We ran r2SCAN on zincblende beryllium polonide and found that its net magnetic moment is 0.0 μB per atom. When cubic LiVFeSi (lithium vanadium iron silicide) [F$\bar{4}$3m, #216] is calculated with r2SCAN, the net magnetic moment is 0.0 μB per atom. When hexagonal Re$_2$Co$_3$Si (rhenium cobalt silicide) [P6$_3$/mmc, #194] is calculated with r2SCAN, the net magnetic moment is 0.0 μB per atom. When LiPdPtCu [P4/nmm] is calculated with r2SCAN, the net magnetic moment is 0.0 μB per atom. We ran r2SCAN+U on tetragonal iron(III) niobate [I4$_1$md, #109] and found that its net magnetic moment is 0.0 μB per atom. When monoclinic Ag$_3$F$_8$ (silver fluoride) [P2$_1$/c, #14] is calculated with r2SCANh, the net magnetic moment is 0.0 μB per atom. When orthorhombic Ba(OH)$_2$·H$_2$O [Cmc2$_1$, #36] is calculated with r2SCAN+rVV10, the net magnetic moment is 0.0 μB per atom. We ran r2SCAN on hexagonal CaZnGe (calcium zinc germanide) [P6$_3$/mmc, #194] and found that its net magnetic moment is 0.0 μB per atom. We ran r2SCAN+U on GeVF6 [R-3] (remark: the magnetic order is undecided) and found that its net magnetic moment is 0.4 μB per atom. We ran r2SCAN on CsCaAcTe3 [Cmcm] and found that its net magnetic moment is 0.0 μB per atom. When rhombohedral Bi [R-3m] is calculated with PBE, the net magnetic moment is 0.0 μB per atom. When tetragonal TbFeN$_2$ (terbium iron nitride) [P4/mmm, #123] is calculated with r2SCAN (remark: 4f moments left out), the net magnetic moment is 0.0 μB per atom.